formula, space group, theory, spectral extent of optical hyperbolicity [eV], ⟨ε_2^inter⟩ (800–2500 nm)
Sr-Pt-Zn-Ga compound Sr2PtZn4Ga3, P-4m2, DFT-r2SCAN, 0.00, 39
CaPdAs2 (calcium palladium arsenide), Cmcm, DFT-r2SCAN, 0.00, 28
Mg-Al-Sn compound Mg3AlSn2, Cmmm, DFT-r2SCAN, 0.28, 32
Zr-Pt-Zn compound ZrPt5Zn4, P4/mmm, DFT-r2SCAN, 0.00, 31
Sc-Mg-Ti compound Sc2MgTi, P4/mmm, DFT-r2SCAN, 0.00, 40
Nb6Pd5Au, Immm, DFT-r2SCAN, 0.00, 47
La-Cu-Sn compound LaCu2Sn, Pmmn, DFT-r2SCAN, 0.00, 31
Mg-V-Rh compound Mg4VRh5, P4/mmm, DFT-r2SCAN, 0.00, 42
Sr2MgPd3Ge4 (strontium magnesium palladium germanide), P-4m2, DFT-r2SCAN, 0.00, 30
SrCu3Al2, Cmcm, DFT-r2SCAN, 0.00, 36
Sc-Mg-Rh-Pd compound Sc5Mg2Rh2Pd, P4/mbm, DFT-r2SCAN, 0.00, 37
Ba-Ca-Ag-In compound BaCaAg4In2, R-3m, DFT-r2SCAN, 0.00, 27